At the PBEsol level, Ga3Al2P4As (R3m) (+1% biaxial strain in the (0001) plane) shows a hole effective mass mh* harmonically averaged over directions of 0.230 m_e, an energy relative to the unstrained structure of 2.246 meV atom⁻¹ and an average in-plane normal stress (+ tensile, − compressive) of 1.807 GPa.